Computed values

We ran r²SCAN+rVV10 on a film of monoclinic TaAs₂(101̄) on tetragonal BaAu₂O₄(112) and found that its d_min (film–substrate) is 1.79 angstrom and its interface dipole potential step ΔV is -0.49 eV.

We ran r²SCAN on SrHfAu2Ga2 [P-6m2] and found that its DOS near E_F (about ±0.2 eV) is 0.279 states/eV per atom, its direction-averaged Drude plasma frequency is 3.640 eV, its ab-plane unscreened plasma frequency is 3.967 eV, its free-carrier plasma energy in the c direction is 2.877 eV, its bulk resistivity × MFP, directional mean is 25.62 10⁻¹⁶ Ω m² and its bulk resistivity × MFP, basal plane is 24.91 10⁻¹⁶ Ω m².

We ran r²SCAN on LaMg6Zn2 [P4/mmm] and found that its colour parameter L* is 89, its CIE 1976 a* coordinate is 1, its CIELAB b* is -3 and its CIELAB chroma is 3.

When tetragonal SrLa₂SnN [No. 123] is calculated with r²SCAN+rVV10, the ħω_p (intraband, unscreened) is 3.23 eV, the lowest bare plasma energy over all polarisations is 2.99 eV, the lowest plasmon energy ħω_pl is 11.23 eV, the solar absorptance α_s (opaque) is 58 %, the visible light transmittance of a 10 nm film is 36 % and the hyperbolic spectral bandwidth Δ(ħω) is 0.00 eV.

We ran r²SCAN+U+rVV10 on tetragonal Cs₂VI₂Br₄ [No. 139] and found that its V quadrupolar coupling constant C_Q (absolute value) is 9.89 MHz, its highest pure quadrupole resonance frequency of vanadium is 2.11 MHz, its EFG V_zz (I) is 40.9 ×10²¹ V/m², its iodine electric field gradient (EFG) asymmetry parameter is 0.24, its I quadrupolar coupling constant C_Q (absolute value) is 681 MHz and its highest pure quadrupole resonance frequency of iodine is 202 MHz.

We ran r²SCAN+rVV10 on orthorhombic Cd₄Te₃Se [No. 25] (for T = 300 K) and found that its median mean free path of heat-carrying phonons is 160 nm, its median phonon group velocity (heat-carrying modes) is 1.7 km s⁻¹ and its κ-weighted median phonon relaxation time is 89 ps.

When beta-SnF₂ is calculated with r²SCAN, the elastic modulus c44 is 8.6 GPa, the elastic modulus c55 is 2.2 GPa and the elastic modulus c66 is 13.3 GPa.

When tetragonal Ac₂ZnCrO₆ [No. 123] is calculated with HSE, the largest absolute integrated magnetization in any Cr atomic sphere is 1.65 μB.